DFT results

Formula & Symmetry & Case & Theory & Remark & ΔE_f [eV] \\
\hline
Ti3Ge2 & P4/mbm, no. 127 & neutral point defect V_Ti, Ti-rich growth conditions & r2SCAN & - & 2.91 \\
CoAsS & Pca21 & neutral S vacancy, S-rich & r2SCAN & - & 3.50 \\
Ga3NiSc3Si2 & P31m, no. 157 & neutral point defect V_Si, supercell size: 27 atoms, reference: pure elements & r2SCAN & - & 1.25 \\
Rh4Mg8B & Fd-3m, no. 227 & neutral point defect V_Rh, Rh-rich growth conditions & r2SCAN & - & 1.83 \\
Fr2NaTlCl6 & Fm-3m & neutral Na-on-Tl antisite, 40-atom cell, from the pure elements & r2SCAN+D3(BJ) & doubtful: the cell's symmetry or starting geometry may have kept it from a lower structure & 1.83 \\
ordered Fe5Ga0.5Al2.5 & C2, no. 5 & neutral point defect V_Fe (11-fold site), supercell size: 32 atoms, reference: pure elements & r2SCAN+rVV10 & doubtful: it includes the strain energy of another functional's geometry & 0.16 \\
Mg3TeO6 (magnesium orthotellurate) & R-3, no. 148 & neutral point defect V_O, O-rich growth conditions & r2SCAN+rVV10 & - & 3.95 \\
ordered Mg0.125Zn0.875S0.875Se0.125 & P3m1, no. 156 & neutral point defect V_S (site 7 of 7), supercell size: 48 atoms, reference: pure elements & r2SCAN+rVV10 & - & 4.34 \\
La4Ni3O10 & Cmce & neutral La vacancy, site 8f at 0 0.2 0.49, La-rich & r2SCAN+U & - & 9.81 \\
GeTe (germanium(II) telluride) & Pnma, no. 62 & neutral point defect V_Ge, Ge-rich growth conditions & r2SCAN+rVV10 & - & 0.61 \\
Ba3YIr2O9 & P63/mmc & neutral O vacancy, site 6h at 0.51 0.02 0.25, O-rich & r2SCAN & - & 3.27 \\
Li3Tl2Br5 & C2/m & neutral Li vacancy (4-fold site), 30-atom cell, from the pure elements & r2SCAN+rVV10 & doubtful: it includes the strain energy of another functional's geometry & 4.09 \\
SrPd2Bi2 & P-1 & neutral Sr-on-Bi antisite (4-fold site), 30-atom cell, from the pure elements & r2SCAN+rVV10+SOC & doubtful: it includes the strain energy of another functional's geometry & -0.51 \\
Sc3Pd2Al3Si & P31m & neutral Pd-on-Sc antisite, 54-atom cell, from the pure elements & r2SCAN+D3(BJ)-ATM & - & 0.81 \\
Ag5La4Ca & P4/mmm, no. 123 & neutral point defect Ca_La (site 1 of 2), supercell size: 40 atoms, reference: pure elements & HSE06 & doubtful: it includes the strain energy of another functional's geometry & 0.03 \\
CaCN2 & R-3m & neutral N vacancy, N-rich & r2SCAN & - & 3.75 \\